Calculated properties

| compound | space group | theory | result |
|---|---|---|---|
| SrZn2F6 | P-31m | DFT (r2SCAN) | Δa/a (%) per 1% ΔV/V 0.23; % change in c per 1% change in cell volume 0.55 |
| GeSiTe3 | P-31m | r²SCAN+rVV10 | Δa/a (%) per 1% ΔV/V 0.14; % change in c per 1% change in cell volume 0.72 |
| ordered W0.5Mo0.5O3 | Amm2 | DFT (r2SCAN) | Δa/a (%) per 1% ΔV/V 0.12; relative change in lattice constant b (%) for a volume expansion of 1% 0.42; % change in c per 1% change in cell volume 0.46 |
| tetragonal SiS2 | I-42d | DFT (r2SCAN) | Δa/a (%) per 1% ΔV/V 0.51; % change in c per 1% change in cell volume -0.03 |
| FeB-type YNi | Pnma | DFT (r2SCAN) | Δa/a (%) per 1% ΔV/V 0.42; relative change in lattice constant b (%) for a volume expansion of 1% 0.15; % change in c per 1% change in cell volume 0.43 |
| bronze-phase titania | - | DFT (r2SCAN) | Δa/a (%) per 1% ΔV/V 0.34; relative change in lattice constant b (%) for a volume expansion of 1% 0.31; % change in c per 1% change in cell volume 0.34 |
| Mn2Ge | P63/mmc | DFT (r2SCAN) | Δa/a (%) per 1% ΔV/V 0.30; % change in c per 1% change in cell volume 0.40 |
| Ba2MnS3 | Pnma | r²SCAN+rVV10 | Δa/a (%) per 1% ΔV/V 0.38; relative change in lattice constant b (%) for a volume expansion of 1% 0.28; % change in c per 1% change in cell volume 0.34 |
| inverse trirutile Cr2WO6 | - | r²SCAN+U | Δa/a (%) per 1% ΔV/V 0.37; % change in c per 1% change in cell volume 0.26 |
| Ti10Ga6N | P-31m | DFT (r2SCAN) | Δa/a (%) per 1% ΔV/V 0.29; % change in c per 1% change in cell volume 0.42 |
| TeSe2 | C2 | r²SCAN+rVV10 | Δa/a (%) per 1% ΔV/V 0.61; relative change in lattice constant b (%) for a volume expansion of 1% 0.49; % change in c per 1% change in cell volume -0.10 |
| Cu2BeSiTe4 | I-42m | r²SCAN+rVV10 | Δa/a (%) per 1% ΔV/V 0.35; % change in c per 1% change in cell volume 0.31 |
| monoclinic Sr2MnMoO6 | - | r²SCAN+U | Δa/a (%) per 1% ΔV/V 0.29; relative change in lattice constant b (%) for a volume expansion of 1% 0.38; % change in c per 1% change in cell volume 0.31 |